DFT results

Task: estimate the DD-RSH-CAM with spin-orbit coupling result for Ba2ZnSe3 [Pnma].
Answer: calculated energy gap 3.03 eV

Task: estimate the DFT-HSE06 result for Cu(O2)(SeO3) [P21/c, no. 14].
Answer: calculated energy gap 3.36 eV

Q: What does DFT-r2SCAN give for Rb3Am(PO4)2 [P-3m1]?
A: The calculated energy gap is 0.80 eV.

Task: estimate the vdW-DF-cx result for Sr3Sc2ZrO9 [P-3m1, no. 164] (at the lattice parameters of Ba3Sc2ZrO9).
Answer: calculated energy gap 0.00 eV